At the HSE06 level, Mg on Ga's site next to Mg on Ga's site in β-Ga2O3 in C2/m (remark: shallow levels aren't counted) shows a highest stable charge state q_max of 1 e and a lowest stable charge state q_min of -2 e.
According to HSE06, Ca(Zr)–Ta(Zr) in m-ZrO₂ (remark: the host may rearrange around Ca_Zr–Ta_Zr(+1); shallow levels aren't counted) has a highest stable charge state q_max of 1 e.
At the HSE06 level, Mg(Si)–Fᵢ in α-quartz SiO₂ in P3₂21 (remark: Mg_Si–F_i(+2) can rearrange into a lower defect; the host may rearrange around Mg_Si–F_i(+2); Mg_Si–F_i can rearrange into a lower defect; shallow levels aren't counted) shows a highest stable charge state q_max of 2 e.
At the HSE06 level, Te(As)–Hᵢ in GaAs (remark: shallow levels aren't counted) shows a highest stable charge state q_max of 2 e and a lowest stable charge state q_min of 0 e.
At the HSE06 level, a vacancy of O next to a vacancy of O in bixbyite In2O3 in Ia-3 (remark: shallow levels aren't counted) shows a highest stable charge state q_max of 4 e and a lowest stable charge state q_min of 2 e.
At the HSE06 level, interstitial Si in diamond cubic Si in Fd-3m (remark: shallow levels aren't counted) shows a highest stable charge state q_max of 2 e and a lowest stable charge state q_min of -1 e.
At the HSE06 level, F(O)–O(N) in sinoite (Si₂N₂O) (remark: shallow levels aren't counted) shows a highest stable charge state q_max of 2 e and a lowest stable charge state q_min of -2 e.
According to HSE06, Ge(Si)–Hᵢ in 4H-SiC (remark: shallow levels aren't counted) has a highest stable charge state q_max of 1 e and a lowest stable charge state q_min of -1 e.